We ran r2SCAN+U+rVV10 on CuSb₂Xe₄F₂₀ (#82) and found that its energy above the convex hull is 0.0 meV atom⁻¹, its mass density is 4.24 g/cc and its formation energy E_f calculated with spin–orbit coupling (SOC) is -1.625 eV atom⁻¹.

When Hf₈O₁₅ (111) (#1) is calculated with r2SCAN meta-GGA, the surface energy is 1.5 J m-2.